Computed values

With r2SCAN+rVV10, we obtain for C₄H₅N₉Zn in P2₁/c, monoclinic an exfoliation energy without relaxing the layer of 30.8 meV/Å², a layer spacing in the crystal of 5.91 Å and a shortest contact between layers of 2.28 Å.